First-principles data

Task: estimate the DFT-r2SCAN result for Ni<sub>6</sub>Zr<sub>3</sub>P<sub>5</sub> (Pmmn).
Answer: (ρλ)_max (worst transport axis) 31.0 ×10⁻¹⁶ Ω m²